Simulation summary

InNi2SbTi2 in No. 160
functional: r²SCAN
density ρ: 7.25 g cm⁻³
cohesive energy E_c: 4.47 eV per atom

iodargyrite (AgI)
functional: GGA-PBEsol
wavenumber of the lowest-lying optical phonon at the Brillouin zone centre (negative if imaginary): 19.28 cm⁻¹

LuO2Tl in No. 166
functional: r2SCAN+rVV10
density ρ: 10.68 g cm⁻³
E_hull (compound itself excluded from the hull): 89 meV/atom
cohesive energy E_c: 5.73 eV per atom

LuRbSe2 in No. 166
functional: HSE
calculated E_g (direct): 3.54 eV